{"compound": "orthorhombic C8H8Cl2N4Zn", "space_group": "Ccce, #68", "method": "r2SCAN+rVV10", "exfoliation energy E_exf with the layer frozen at its bulk geometry [meV/Å^2]": 24.8, "stacking period per layer in the parent crystal [angstrom]": 5.23, "shortest interlayer contact [angstrom]": 2.31}